Formula	Symmetry	System	Theory	Result
MnNiSe₄	P2/m	-	r2SCAN+rVV10	V/N 20.3 A^3/atom
NbNiSe5	Cmcm	-	r2SCAN+rVV10	real dielectric function ε1(633 nm) 1.4; imaginary part of the relative permittivity at 633 nm 16
C₁₁H₁₅Cl₂NO₂	P2₁	-	r2SCAN+rVV10	E_hull 144 meV atom⁻¹; atomisation energy per atom 4.61 eV atom⁻¹; density ρ 1.45 g/cm3
Gd₂OSe₂	Pnma	at 300 K	r2SCAN	lattice heat conductivity 2.9 W m-1 K-1; phonon thermal conductivity of the isotopically pure crystal 2.9 W m-1 K-1; phonon thermal conductivity κph in grains of size 100 nm 2.1 W m-1 K-1; lattice thermal diffusivity 1.7 mm²/s; volumetric specific heat at constant volume 1.68 MJ/(m³ K); heat-capacity-weighted anharmonic linewidth (% of frequency) 1.5